First-principles data

With r²SCAN, we obtain for the (010) surface of wolframite-type ScTaO4 (space group P2/c) (on: cation) an adsorption energy for H2O bound to a cationic metal or metalloid centre of -1.11 eV, an adsorption energy for NH3 bound to a cationic metal or metalloid centre of -1.12 eV and a H2O adsorption energy minus NH3 adsorption energy on a metal/metalloid cation of 0.01 eV.
With r2SCAN+U, we obtain for a (0001)-oriented surface of CdMnTeO6 (space group P312, trigonal) (on: cation) an adsorption energy for H2O bound to a cationic metal or metalloid centre of -1.17 eV, an adsorption energy for NH3 bound to a cationic metal or metalloid centre of -1.43 eV and a H2O adsorption energy minus NH3 adsorption energy on a metal/metalloid cation of 0.26 eV.